First-principles data

crystal & symmetry & theory & result \\
\hline
K2 Pd3 Te4 & Fmmm, #69 & r2SCAN+rVV10 & volume of the conventional unit cell 1050 Å³; number of atoms in the cell 36 \\
MnP-type nickel monosilicide & - & LDA & conventional cell volume 91.70 Å³; number of atoms in the cell 8; volume per atom 11.46 Å³ \\
Nb3 V1 & Fm-3m, #225 & PET-OMAD-S (machine-learned potential) & unit cell volume 263.2 Å³; number of atoms in the cell 16; volume per atom 16.45 Å³ \\
As3 In6 P2 Sb1 & Cm, #8 & PET-MAD-S 1.6 (machine-learned potential) & unit-cell volume 682.4 Å³; number of atoms in the cell 24 \\
Ni2 Se3 & Pbcn, #60 & r2SCAN+rVV10 & unit cell volume 333.2 Å³; number of atoms in the cell 20; volume per atom 16.66 Å³ \\
ordered In0.25Ga0.75Se0.75S0.25 & Pm, #6 & HSE06+D3 & cell volume (8 atoms) 204.3 Å³; volume per atom 25.54 Å³ \\
ordered Cd0.4Zn0.6Se0.4Te0.6 & Cm, #8 & SevenNet-l3i5 (machine-learned potential) & unit cell volume (20 atoms) 591.8 Å³; volume per atom 29.59 Å³ \\
Al6 Ir1 Ni4 Pt1 & I4mm, #107 & optB88-vdW & volume of the unit cell (Z = 2) 309.1 Å³; volume per atom 12.88 Å³ \\